First-principles data

* LaBi₃V₄O₁₆ (C222): r2SCAN with spin–orbit coupling valence-band spin splitting 3 meV, spin splitting ΔCB 38 meV
* Ca₃Ta₄O₁₂F₂ (R3̄m): r2SCAN with spin–orbit coupling valence-band spin splitting 0.00 meV, valence-band spin-splitting coefficient α 0.00 eV Å, spin splitting ΔCB 0.00 meV, linear spin-splitting coefficient of the conduction band 0.00 eV Å
* LiNbO3-type PbZnO3 (R3c): r2SCAN with spin–orbit coupling valence-band spin splitting 0.00 meV, spin splitting ΔCB 0.00 meV
* Fr₂NiPo₂ (Immm): r2SCAN with spin–orbit coupling valence-band spin splitting 0.00 meV, valence-band spin-splitting coefficient α 0.00 eV Å, spin splitting ΔCB 0.00 meV, linear spin-splitting coefficient of the conduction band 0.00 eV Å
* Sc3TaO7 (Cmcm): r2SCAN with spin–orbit coupling valence-band spin splitting 0.00 meV, valence-band spin-splitting coefficient α 0.00 eV Å, spin splitting ΔCB 0.00 meV, linear spin-splitting coefficient of the conduction band 0.00 eV Å
* CaScSi₃O₈(OH) (P1̄): r2SCAN with spin–orbit coupling valence-band spin splitting 0.00 meV, valence-band spin-splitting coefficient α 0.00 eV Å, spin splitting ΔCB 0.00 meV, linear spin-splitting coefficient of the conduction band 0.00 eV Å
* Fr₃La(AsO₄)₂ (P3̄m1): r2SCAN with spin–orbit coupling valence-band spin splitting 0.00 meV, valence-band spin-splitting coefficient α 0.00 eV Å, spin splitting ΔCB 0.00 meV, linear spin-splitting coefficient of the conduction band 0.00 eV Å
* KTlCuCl₃ (Cmcm): r2SCAN with spin–orbit coupling valence-band spin splitting 0.00 meV, valence-band spin-splitting coefficient α 0.00 eV Å, spin splitting ΔCB 0.00 meV, linear spin-splitting coefficient of the conduction band 0.00 eV Å
* C₃H₄N₂OS (P2₁/c): r2SCAN with spin–orbit coupling valence-band spin splitting 0.00 meV, valence-band spin-splitting coefficient α 0.00 eV Å, spin splitting ΔCB 0.00 meV, linear spin-splitting coefficient of the conduction band 0.00 eV Å
* InGaTe₃ (P2₁/c): r2SCAN with spin–orbit coupling valence-band spin splitting 0.00 meV, valence-band spin-splitting coefficient α 0.00 eV Å, spin splitting ΔCB 0.00 meV, linear spin-splitting coefficient of the conduction band 0.00 eV Å
* SiPI (Pca2₁): r2SCAN with spin–orbit coupling valence-band spin splitting 7 meV, valence-band spin-splitting coefficient α 0.17 eV Å, spin splitting ΔCB 25 meV
* KTl₂VO₄ (Pmn2₁): r2SCAN with spin–orbit coupling valence-band spin splitting 0.00 meV, spin splitting ΔCB 0.00 meV
* Sr₄Al₆PoO₁₂ (I4̄3m): r2SCAN with spin–orbit coupling valence-band spin splitting 0.00 meV, spin splitting ΔCB 0.00 meV
* CsNbV2O8 (P21/m): r2SCAN with spin–orbit coupling valence-band spin splitting 0.00 meV, valence-band spin-splitting coefficient α 0.00 eV Å, spin splitting ΔCB 0.00 meV, linear spin-splitting coefficient of the conduction band 0.00 eV Å
* MgAl₂B₂₈ (Cm): r2SCAN with spin–orbit coupling valence-band spin splitting 0.00 meV, spin splitting ΔCB 0.00 meV
* C₆H₁₇Ag₂N₃O₅S₂ (P2₁): r2SCAN with spin–orbit coupling valence-band spin splitting 7 meV, valence-band spin-splitting coefficient α 0.07 eV Å, spin splitting ΔCB 0.00 meV